Simulation summary

Within DFT (r2SCAN), Hf6BTe2 (P-62m) is found to have a net magnetic moment of 0.00 μB/formula unit. Within r²SCANh, Ba2CuO3 (Immm) is found to have a magnetic moment of 0.00 μB per formula unit. Within DFT (r2SCAN), Ti6GaSb (Pm-3) is found to have a total magnetic moment per formula unit of 0.00 μB. Sr3SbBO3 (P6_3/mmc) was studied in r²SCAN+rVV10, where its magnetic moment per formula unit equals 0.00 μB. Within hybrid DFT (HSE06), Mg3ZnInSbTe4 (Cm) is found to have a net magnetic moment of 0.00 μB/formula unit. MnCoPd6 (P4/mmm) was studied in DFT-LDA, where its total spin moment equals 7.58 μB per formula unit. Within DFT (r2SCAN), Zr2Ga3 (Fdd2) is found to have a magnetic moment of 0.00 μB/formula unit. MnFe4 (R-3m) was studied in DFT (r2SCAN), where its total spin moment per formula unit equals 14.81 μB. Within DFT (r2SCAN), defect chalcopyrite cadmium thiogallate is found to have a magnetic moment per formula unit of 0.00 μB. Sc6Ni12Pt4Si7 (F-43m) was studied in DFT (r2SCAN), where its total spin moment per formula unit equals 0.00 μB. Within r²SCANh, LiZn2GaO4 (Pc) is found to have a M_tot per f.u. of 0.00 Bohr magnetons. RhCo3Ni (Imm2) was studied in HISS, where its total spin moment per formula unit equals 0.00 μB. Within hybrid DFT (HSE06), MnAl2BO6 (Pnma) is found to have a magnetic moment of 0.00 μB per formula unit. Within DFT (r2SCAN), Pb3Zn17S17 (P3m1) is found to have a magnetic moment of 0.00 μB/formula unit. CuAu-I ordered InGaAs2 was studied in B3LYP, where its magnetic moment per formula unit equals 0.00 μB. Within DFT (r2SCAN), Cu3PaSe4 (P-43m) is found to have a magnetic moment of 0.00 μB per formula unit. Pt4Ge3As2Se3 (R3) was studied in DFT (r2SCAN), where its net moment per formula unit equals 0.00 μB. elpasolite Cs2KTbCl6 was studied in r²SCAN50 (remark: other calculations of this phase find no net moment), where its magnetic moment equals 6.0 μB/formula unit. MnIr5 (Cmmm) was studied in DFT (r2SCAN), where its magnetic moment equals 2.21 μB per formula unit. Within r²SCAN+rVV10, KTl3Se2 (C2/m) is found to have a magnetic moment of 0.00 μB per formula unit. HfGeO4 (I41/a) was studied in DFT (r2SCAN), where its total spin moment equals 0.00 μB/formula unit. W5O12F2 (Cmmm) was studied in DFT (r2SCAN) (remark: the magnetic order is undecided), where its total magnetization equals 2.09 μB per formula unit. Within DFT (r2SCAN), TiCrSi3C5 (P3m1) (remark: another spin order may be lower) is found to have a M_tot per f.u. of 2.0 Bohr magnetons. Within DFT (r2SCAN), BaMg2N2 (P-3m1) is found to have a magnetic moment of 0.00 μB per formula unit. PtCo2Si3 (P4/mmm) was studied in DFT-LDA, where its total magnetic moment equals 0.21 μB per formula unit. Mn5NiO8 (P1) was studied in PBE+U (remark: another spin order may be lower), where its net magnetic moment equals 9.00 μB/formula unit. CaMnSb2 (P4/nmm) was studied in DFT-LDA, where its total spin moment equals 0.00 μB/formula unit. Within r²SCAN+rVV10, Rb2Ba4O5 (P-3m1) is found to have a net magnetic moment of 0.00 μB per formula unit. Within DFT (r2SCAN), Be5Ge2Si3N10 (C222) is found to have a magnetic moment of 0.00 μB/formula unit. RbBaAgVSe4 (I-4) was studied in DFT (PBEsol) (remark: another spin order may be lower), where its magnetic moment equals 1.00 μB/formula unit. Within hybrid DFT (HSE06), AuIn3O6 (C2/m) is found to have a magnetic moment per formula unit of 0.00 μB. Within WC, MgAgAs-type ErPtSb (remark: other calculations of this phase find no net moment) is found to have a magnetic moment per formula unit of 2.73 μB.